## Ni₂Pt₃ (space group Cmmm), double counting: fixed, bands: pbesol, kelvin: 600
PBEsol+DMFT at 600 K with a fixed double counting results
magnetic-ion contribution to the states at the poorer edge of the DMFT gap (0 if there is no gap or a wide band sets it): 0.00 %
electronic heat capacity coefficient by DMFT: 34.0 mJ/(mol K²)